Computed values

compound; symmetry; system; functional; result
Co2RhGa4; I4/mmm; -; r2SCAN meta-GGA; volume 13.8 Å³ per atom
Sr5Ca3Si4; Pm; electron transport; HSE06+SOC; "Seebeck coefficient α for a doping density of 1e+18/cm³ at 900 K -443 uV/K; Seebeck coefficient α for a doping density of 1e+19/cm³ at 900 K -329 uV/K; Seebeck coefficient α for a doping density of 1e+20/cm³ at 900 K -169 uV/K; Seebeck coefficient α for a doping density of 1e+21/cm³ at 900 K -92 uV/K"